Calculated properties

## wurtzite ZnO (P63mc), Al on Zn's site next to a vacancy of O
DFT-r2SCAN results
metastable (2+/3+) triple donor level above the valence band: 0.88 eV
metastable (+/2+) double donor level above the valence band: 0.41 eV

## HfO2 (Pca21), vacancy of Hf next to interstitial H
DFT-HSE06 results
remark: v_Hf–H_i(-5) may not be converged
metastable (5-/4-) transition level above the valence band: 4.12 eV
metastable (5-/4-) transition level below the conduction band: 1.97 eV

## alpha-quartz SiO₂ (No. 154), Mg_Si-B_Si complex
DFT-r2SCAN results
remark: the host may rearrange around B_Si–Mg_Si(+2)
metastable (+/2+) double donor level above the valence band: -0.39 eV

## β-Ga₂O₃, Fe_Ga-C_O complex
DFT-r2SCAN results
metastable (3+/4+) transition level above the valence band: 0.41 eV
metastable (2+/3+) triple donor level above the valence band: 1.29 eV
metastable (+/2+) double donor level above the valence band: 1.13 eV

## zinc-blende ZnSe (F-43m), N on Se's site next to a vacancy of Se
DFT-HSE06 results
metastable (0/+) donor level above the valence band: 2.20 eV
metastable (0/+) donor level below the conduction band: 0.22 eV
metastable (-/0) acceptor level above the valence band: 1.19 eV
metastable (-/0) acceptor level below the conduction band: 1.23 eV

## A-La₂O₃, Hᵢ
DFT-HSE06 results
metastable (0/+) donor level above the valence band: 4.95 eV
metastable (0/+) donor level below the conduction band: 0.35 eV
metastable (-/0) acceptor level above the valence band: 1.73 eV
metastable (-/0) acceptor level below the conduction band: 3.58 eV

## InGaZnO₄ (No. 10), V_Zn-Sn_In complex, ordered arrangement of the alloy atoms
PBE0 results
remark: the host may rearrange around Sn_In–v_Zn(+1); Sn_In–v_Zn can rearrange into a lower defect
metastable (0/+) donor level above the valence band: 1.25 eV